Calculated properties

Pd3Ag5 in R-3m by DFT (r2SCAN) → volume of the unit cell (hexagonal axes, 24 atoms) 390.0 Å³, volume per atom 16.25 Å³
HfB12 in Fm-3m by DFT-PBEsol → volume of the unit cell 396.8 Å³, number of formula units Z 4
ScRhCuSi₂ in F222 by hybrid DFT (HSE06) → cell volume 298.8 Å³, number of atoms in the cell 20
Si₂Sb₂Te₃S₃ in P1 by SevenNet-l3i5+D3(BJ) (machine-learned potential) → cell volume V 269.2 Å³, number of formula units Z 1, volume per atom 26.92 Å³
Sr₂IrGa in R3m by DFT-PBEsol → conventional cell volume (hexagonal axes) 381.7 Å³, number of formula units Z 3, volume per atom 31.80 Å³
NiAs-type titanium(II) selenide by DFT (LDA) → unit cell volume (Z = 2) 64.27 Å³
C₁₀H₂₀I₈S₄ in P-1 by r²SCAN+rVV10 → unit cell volume 678.3 Å³, number of formula units Z 1
CuAuTe in Pnma by DFT (r2SCAN) → unit cell volume 250.6 Å³, number of formula units Z 4
Si₂B₇N₉ in R3m by DFT-PBE → unit-cell volume (hexagonal axes, 54 atoms) 631.3 Å³, volume per atom 11.69 Å³
Mg2PH in R-3m by DFT (r2SCAN) → cell volume (hexagonal axes) 244.7 Å³, number of atoms in the cell 12, volume per atom 20.39 Å³
AsSb₃S₃Te₃ in Pm by rev-vdW-DF2 → unit cell volume 279.7 Å³, number of formula units Z 1
sodium octafluorotantalate (Na₃TaF₈) in C2/c by DFT (r2SCAN) → cell volume V (48 atoms) 584.6 Å³
Cd₅TeS₄ in I-4m2 by r²SCAN+rVV10 → conventional cell volume 535.0 Å³, number of formula units Z 2
KNdSe₂ in R-3m by DFT (r2SCAN) → cell volume (hexagonal axes) 371.9 Å³, number of atoms in the cell 12
Rb₂V₃O₈ in P4bm by DFT (r2SCAN) → unit cell volume 443.3 Å³, number of atoms in the cell 26
V3N2 in R-3c by MACE-MPA-0 (machine-learned potential) → cell volume (hexagonal axes) 292.0 Å³, number of atoms in the cell 30
YVO₃ in P6₃/mmc by PET-OMat-S (machine-learned potential) → volume of the unit cell 131.0 Å³, number of formula units Z 2
Hf₈Co₄SnSb₃ in Cm by DFT-PBEsol → unit-cell volume 602.4 Å³, number of formula units Z 2
CdZnGeO₄ in P2/m by DFT (r2SCAN) → conventional cell volume 150.3 Å³, number of atoms in the cell 14, volume per atom 10.74 Å³
BiSeBr in P21/m by rVV10 → cell volume V 197.6 Å³, number of atoms in the cell 6
barium magnesium tetrafluoride (BaMgF₄) in Cmc2₁ by DFT (r2SCAN) → unit-cell volume (Z = 4) 347.5 Å³
Ti₄Mo₃Zn in Im-3m by DFT-PBE → unit-cell volume (Z = 2) 251.7 Å³, volume per atom 15.73 Å³
ferroelectric SnPS₃ by DFT (r2SCAN) → unit-cell volume (20 atoms) 493.6 Å³, volume per atom 24.68 Å³
Cd₃HgSSe₃ in Pm by Stillinger-Weber (force field) → volume of the conventional unit cell 216.4 Å³, number of atoms in the cell 8, volume per atom 27.05 Å³
Au₂CdBi in P-6m2 by DFT (r2SCAN) → unit cell volume 94.36 Å³, number of atoms in the cell 4
La₄GeP₂Se in P-1 by PET-MAD-S 1.6 (machine-learned potential) → cell volume V (Z = 2) 458.8 Å³, volume per atom 28.68 Å³
Na₂SrSnS₄ in I-42m by PBEsol+D3 → cell volume V 354.5 Å³, number of atoms in the cell 16
Na₃LuBr₆ in P2₁/c by r²SCAN+rVV10 → unit cell volume 560.8 Å³, number of atoms in the cell 20
FeRhSn in F-43m by DFT-PBE → volume of the unit cell 221.9 Å³, number of atoms in the cell 12
NaLiB₂O₄ in I-4 by DFT-PBE → unit cell volume 389.8 Å³, number of atoms in the cell 48, volume per atom 8.121 Å³
SrCa₂Sb₂ in P-3m1 by DFT-PBEsol → unit cell volume (5 atoms) 175.2 Å³
MgY₂O₄ in Cmce by hybrid DFT (HSE06) → unit cell volume (Z = 4) 340.7 Å³